Simulation summary

PBE+D4 gives ZnCdSe2 (R3m, No. 160) a unit-cell volume (hexagonal axes) of 307.5 Å³ and a number of formula units Z of 3.